DFT results

stannite Cu₂SiTe₄Zn [#121] | r2SCAN+rVV10 | heat capacity per unit mass at 300 K 0.261 kJ/(kg K)
NiTa2O6 [P42/mnm] | r2SCAN+U | heat capacity per unit mass at 300 K 0.333 kJ/(kg K)